Computed values

Task: estimate the r2SCAN meta-GGA result for RhNiB (Fdd2, orthorhombic).
Answer: net moment 0.00 μB per atom

Q: What does r2SCAN+U shifted to the HSE06 gap give for Fe2(HPO3)3 (P63/m)?
A: The refractive index at 589 nm (across c) is 1.74 and the refractive index at 589 nm (along c) is 1.78.

Task: estimate the r2SCAN meta-GGA result for Sr2RhGa3 (P63/mmc).
Answer: reflectance (450 nm) 48 %, reflectance (550 nm) 49 %, reflectance (633 nm) 51 % and reflectance (650 nm) 52 %

Task: estimate the r2SCAN meta-GGA result for La2Te4O11 (C2/c).
Answer: elastic constant (C11) 130 GPa, elastic constant (C12) 31.0 GPa, elastic constant (C13) 31.1 GPa, elastic constant (C22) 84.4 GPa, elastic constant (C23) 38.4 GPa and elastic constant (C33) 65.8 GPa

Q: What does r2SCAN+rVV10 give for InRb2HCl6 (Cm, monoclinic)?
A: The field gradient Vzz (Rb) is 2.16 ×10²¹ V/m², the field gradient's asymmetry (Rb) is 0.24, the quadrupole coupling size (Rb) is 6.98 MHz, the highest NQR line (Rb) is 3.52 MHz, the field gradient Vzz (In) is 7.88 ×10²¹ V/m² and the field gradient's asymmetry (In) is 0.32.

Task: estimate the r2SCAN meta-GGA result for Sr6YRh(BO3)6 (R-3).
Answer: bulk over shear modulus 1.91, longitudinal sound speed 5.89 km/s, transverse sound speed 3.27 km/s, mean sound speed 3.64 km/s, Debye temperature 470 K and minimum lattice thermal conductivity 1.3 W/(m K)

Task: estimate the r2SCAN meta-GGA result for CrCoPt2 (I4/mmm).
Answer: nearest neighbours (Co–Pt) 2.69 Å and nearest neighbours (Cr–Pt) 2.69 Å

Task: estimate the r2SCAN meta-GGA result for the (011) surface of BaIn2O4 (P21/c) (ending in O (out of BaIn2O2) over BaIn2O (out of BaIn2O2) and 2 O).
Answer: theoretical gap at face 1.44 eV

Q: What does r2SCAN+SOC give for a (101)-oriented AlPd3 surface (I4/mcm, tetragonal) (6.7 Å film)?
A: The work function is 4.83 eV.

Task: estimate the HSE06 hybrid DFT result for the (01-11) surface plane of Sr3ZnNb2O9 (strontium zinc niobate) (P-3m1, trigonal) (outermost layer SrO (out of Sr3O3), subsurface ZnNb2O6, from the bulk band edges).
Answer: surface electron affinity 1.14 eV

Task: estimate the r2SCAN meta-GGA result for a (001)-oriented Mo3W surface (P4/mmm, tetragonal) (outermost layer Mo, subsurface Mo and W).
Answer: work function 3.77 eV

Task: estimate the r2SCAN+rVV10 result for Sn5PSe4 (I4/mmm, tetragonal).
Answer: field gradient Vzz (P) -1.13 ×10²¹ V/m² and field gradient's asymmetry (P) 0.00

Task: estimate the mTASK result for a (100)-oriented AlIn2NP2 surface (Imm2, orthorhombic) (9.4 Å film).
Answer: surface electron affinity 3.48 eV

Q: What does r2SCAN meta-GGA give for YAl3O6 (C2/c)?
A: The isochoric specific heat at 298 K is 0.635 J/(g K).

Q: What does r2SCAN+rVV10 give for TiTlCsBr6 (P312, trigonal)?
A: The volume is 39.5 Å³ per atom.

Task: estimate the r2SCAN meta-GGA result for Al2CoTi8 (Immm, orthorhombic).
Answer: plasma frequency 1.76 eV, rms Fermi velocity 1.72 ×10⁵ m/s, resistivity times mean free path 29.3 ×10⁻¹⁶ Ω m², lowest plasma frequency 0.96 eV, highest plasma frequency 2.21 eV and resistivity times mean free path along best axis 20.0 ×10⁻¹⁶ Ω m²